Calculated properties

[PET-MAD-S 1.6 (machine-learned potential)] Ta2Co (I4/mcm): cell volume V (Z = 4) = 183.6 Å³
[PET-OMATPES (a learned potential that was trained on r2SCAN), at its own relaxed structure and not DFT's] Hf3Si2 (P4/mbm, No. 127): cell volume V = 178.6 Å³, number of atoms in the cell = 10
[r²SCAN] FeAgSn4 (I4/mcm, No. 140): cell volume V = 520.6 Å³, number of atoms in the cell = 24
[r2SCAN+rVV10] Zr6Ru7Al16 (Fm-3m, No. 225): cell volume V = 1847 Å³, number of formula units Z = 4